KFeIrO6 (space group C2) | r²SCAN+U shifted to the HSE06 gap | index of refraction at 589 nm along a principal axis tilted 10° from a: 2.34 | refractive index at 589 nm nearly normal to the ab plane: 2.48 | refractive index along the b axis at 589 nm: 3.74
monoclinic Ag2TeS (space group Cm) | r²SCAN+rVV10 shifted to the HSE06 gap | refractive index n for 589 nm light polarised at 36° to the c axis: 3.33 | refractive index along the b axis at 589 nm: 3.26 | index of refraction at 589 nm along a principal axis tilted 49° from a: 4.14
rhombohedral SrTl2Po2 (space group R-3m) | r²SCAN shifted to the HSE06 gap+SOC | refractive index at 589 nm (E ⊥ c): 4.21 | RI at 589 nm (along c): 4.06
Bi4VTe7 (space group P-3m1) | r²SCAN+rVV10 shifted to the HSE06 gap | refractive index at 589 nm (E ⊥ c): 5.99 | RI at 589 nm (along c): 5.65
triclinic K2PS5 (space group P-1) | r²SCAN+rVV10 shifted to the HSE06 gap | refractive index at 589 nm for light polarized at 37° to b: 2.03 | index of refraction at 589 nm along a principal axis tilted 28° from a: 2.12 | refractive index n for 589 nm light polarised at 15° to the c axis: 2.33
monoclinic C4H12AgNSe5 (space group Cc) | r²SCAN+rVV10 shifted to the HSE06 gap | refractive index at 589 nm nearly parallel to a*: 2.23 | refractive index along the b axis at 589 nm: 2.25 | refractive index n for 589 nm light polarised at 6° to the c axis: 2.91
tetragonal lithium orthotantalate (space group I4/mmm) | r²SCAN shifted to the HSE06 gap | refractive index at 589 nm (E ⊥ c): 1.97 | RI at 589 nm (along c): 2.16
tetragonal Ba2Ag2NiO2Se2 (space group I4/mmm) | r²SCAN shifted to the HSE06 gap | refractive index at 589 nm (E ⊥ c): 2.56 | RI at 589 nm (along c): 3.48
triclinic Rb2(C6HO4Cl2)2(C6H2O4Cl2)·6H2O (space group P-1) | r²SCAN+rVV10 shifted to the HSE06 gap | index of refraction at 589 nm along a principal axis tilted 37° from a: 2.35 | index of refraction at 589 nm along a principal axis tilted 54° from a: 2.32 | refractive index n for 589 nm light polarised at 38° to the c axis: 2.97
trigonal CsDy(SO4)2 (space group P-3) | r²SCAN shifted to the HSE06 gap | refractive index at 589 nm (E ⊥ c): 1.56 | RI at 589 nm (along c): 1.57
triclinic C18H18N4NiO6 (space group P-1) | r²SCAN+rVV10 shifted to the HSE06 gap | refractive index at 589 nm nearly parallel to a*: 1.61 | refractive index n for 589 nm light polarised at 19° to the c axis: 1.85 | refractive index at 589 nm for light polarized at 9° to b: 1.96
Fr4BeBi2 (space group R-3m) | r²SCAN+rVV10 shifted to the HSE06 gap | refractive index at 589 nm (E ⊥ c): 2.92 | RI at 589 nm (along c): 3.81
Sr3Al2N4 (space group C2/c) | r²SCAN shifted to the HSE06 gap | refractive index at 589 nm nearly normal to the ab plane: 2.26 | refractive index along the b axis at 589 nm: 2.30 | index of refraction at 589 nm along a principal axis tilted 5° from a: 2.33
monoclinic Cs2Pb2Te2Se (space group C2/m) | r²SCAN+rVV10 shifted to the HSE06 gap | refractive index n for 589 nm light polarised at 45° to the c axis: 2.80 | index of refraction at 589 nm along a principal axis tilted 13° from a: 3.03 | refractive index along the b axis at 589 nm: 4.18
trigonal KCaScCl6 (space group P-31c) | r²SCAN+rVV10 shifted to the HSE06 gap | refractive index at 589 nm (E ⊥ c): 1.69 | RI at 589 nm (along c): 1.68
InGa2PaCl8 (space group P2/m) | r²SCAN+rVV10 shifted to the HSE06 gap | refractive index n for 589 nm light polarised at 27° to the c axis: 1.97 | index of refraction at 589 nm along a principal axis tilted 46° from a: 2.13 | refractive index along the b axis at 589 nm: 2.19
rhombohedral Na2CaHf3O8 (space group R3m) | r²SCAN shifted to the HSE06 gap | refractive index at 589 nm (E ⊥ c): 1.90 | RI at 589 nm (along c): 1.78
Ba3AsP (space group P21/c) | r²SCAN+rVV10 shifted to the HSE06 gap | refractive index at 589 nm nearly normal to the ab plane: 3.21 | refractive index along the b axis at 589 nm: 3.36 | index of refraction at 589 nm along a principal axis tilted 4° from a: 3.87
Sr4V2O9 (space group P-3c1) | r²SCAN shifted to the HSE06 gap | refractive index at 589 nm (E ⊥ c): 2.20 | RI at 589 nm (along c): 2.12
tetragonal Eu2GdSbO6 (space group I4/m) | r²SCAN shifted to the HSE06 gap | refractive index at 589 nm (E ⊥ c): 2.07 | RI at 589 nm (along c): 2.11
rhombohedral RbIn2UBr6 (space group R3) | r²SCAN+U shifted to the HSE06 gap | refractive index at 589 nm (E ⊥ c): 1.99 | RI at 589 nm (along c): 1.96
RbBa2CrBr8 (space group P2/m) | r²SCAN+U+rVV10 shifted to the HSE06 gap | index of refraction at 589 nm along a principal axis tilted 8° from a: 1.90 | refractive index along the b axis at 589 nm: 1.92 | refractive index at 589 nm nearly normal to the ab plane: 1.93
tetragonal LaAgPF (space group P4/nmm) | r²SCAN shifted to the HSE06 gap | refractive index at 589 nm (E ⊥ c): 4.03 | RI at 589 nm (along c): 3.81
PbSe (space group Cmcm) | r²SCAN+rVV10 shifted to the HSE06 gap | refractive index n along [100] at λ = 589 nm: 5.12 | refractive index along the b axis at 589 nm: 4.54 | RI at 589 nm (along c): 5.27; vs experiment: PbSe (Fm-3m): refractive index 4.64 (at 826.6 nm); PbSe (rock-salt, Fm-3m): refractive index 4.85 (near infrared)
HgNiO2 (space group R-3m) | r²SCAN+U shifted to the HSE06 gap | refractive index at 589 nm (E ⊥ c): 2.52 | RI at 589 nm (along c): 3.02
monoclinic K2CeSi6O15 (space group C2/c) | r²SCAN shifted to the HSE06 gap | index of refraction at 589 nm along a principal axis tilted 17° from a: 1.61 | refractive index n for 589 nm light polarised at 59° to the c axis: 1.62 | refractive index along the b axis at 589 nm: 1.64
C20H18O (space group P-1) | r²SCAN+rVV10 shifted to the HSE06 gap | refractive index n for 589 nm light polarised at 32° to the c axis: 1.77 | refractive index at 589 nm for light polarized at 52° to b: 1.81 | index of refraction at 589 nm along a principal axis tilted 23° from a: 2.08
FePtSb6 (space group C2/m) | r²SCAN shifted to the HSE06 gap+SOC | refractive index along the b axis at 589 nm: 5.72 | refractive index n for 589 nm light polarised at 15° to the c axis: 5.92 | index of refraction at 589 nm along a principal axis tilted 30° from a: 5.97
monoclinic NaLaNiWO6 (space group P2_1/m) | r²SCAN+U shifted to the HSE06 gap | refractive index at 589 nm nearly normal to the ab plane: 2.16 | refractive index along the b axis at 589 nm: 2.21 | index of refraction at 589 nm along a principal axis tilted 8° from a: 2.23
monoclinic RbAgCoBr4 (space group P2_1/m) | r²SCAN+U+rVV10 shifted to the HSE06 gap | refractive index at 589 nm for light polarized at 5° to b: 1.88 | index of refraction at 589 nm along a principal axis tilted 53° from a: 1.88 | refractive index n for 589 nm light polarised at 36° to the c axis: 1.93
trigonal RaSr2As2 (space group P-3m1) | r²SCAN+rVV10 shifted to the HSE06 gap | refractive index at 589 nm (E ⊥ c): 3.11 | RI at 589 nm (along c): 3.12
Rb2CdU3S8 (space group R3m) | r²SCAN+rVV10 shifted to the HSE06 gap | refractive index at 589 nm (E ⊥ c): 3.30 | RI at 589 nm (along c): 1.99